DFT results

Crystal	Space group	Functional	Remark	Result
BaDy2NiO5	Immm, #71	HSE	-	theoretical density 8.17 g cm⁻³; energy above the convex hull of competing phases 8 meV/atom
amorphous As30Ge20Sn15Te35	-	r2SCAN+rVV10	a learned potential made the glass	mass per unit volume 5.53 g cm⁻³
BaSrAuN	Cmcm, #63	r²SCAN	-	theoretical density 7.10 g cm⁻³; energy above the convex hull of competing phases -5 meV/atom; cohesive energy 3.76 eV/atom
Sr2CuO3	Immm, #71	r2SCAN+rVV10	-	theoretical density 5.55 g cm⁻³; energy above the convex hull of competing phases -35 meV/atom; cohesive energy 5.14 eV/atom
SrTaO3(SO4)	R-3m	r²SCAN	-	theoretical density 5.29 g cm⁻³; energy above the convex hull of competing phases 288 meV/atom; cohesive energy 5.51 eV/atom; electronic density of states at the Fermi level N(EF) 0.38 per eV per atom
ZnFeAuSe3	Pca21, #29	r2SCAN+rVV10	-	theoretical density 6.50 g cm⁻³; energy above the convex hull of competing phases 107 meV/atom; cohesive energy 3.43 eV/atom
an amorphous solid of 58.1% CaO, 27.1% Al2O3, 7.9% SiO2, 6.9% MgO by moles	-	r2SCAN+rVV10	a learned potential made the glass	mass per unit volume 2.91 g cm⁻³
amorphous 51.8ZrO2–20.5Ta2O5–27.7HfO2 (mol%)	-	r2SCAN+rVV10	a learned potential made the glass	mass per unit volume 7.18 g cm⁻³